When monoclinic BaNbF6 [No. 12] is calculated with r2SCAN meta-GGA, the formation energy is -3.66 eV/atom.
We ran r2SCAN+rVV10 on the (10-11) face of trigonal LaAgZnAs2 [No. 156] and found that its surface energy is 0.66 J/m2.
We ran r2SCAN+rVV10 on triclinic C16H12BrNO3 [No. 2] and found that its electrons per atom (filled shells, N 2p) is 3.6, its band centre from the valence band top (filled shells, N 2p) is -6.13 eV, its electrons per atom (filled shells, Br 4p) is 5.0 and its band centre from the valence band top (filled shells, Br 4p) is -2.56 eV.
When tetragonal Sr5Bi2OTe [No. 123] is calculated with r2SCAN+rVV10, the formation energy is -1.79 eV/atom.
When monoclinic Sr2CoPN [No. 11] is calculated with r2SCAN meta-GGA, the energy above hull is 60 meV/atom, the cohesive energy is 4.17 eV/atom and the density is 4.40 g/cm³.
When Rh2Al3 [P-3m1] (on the lattice of Pt2Al3) is calculated with HSE06 hybrid DFT, the calculated band gap is 0.00 eV.
We ran r2SCAN meta-GGA on CaPdP2O7 [Imma] and found that its static dielectric constant is 9.8.
We ran r2SCAN meta-GGA on CdAu2O4 [I41/a] and found that its electron effective mass is 3.10 m_e.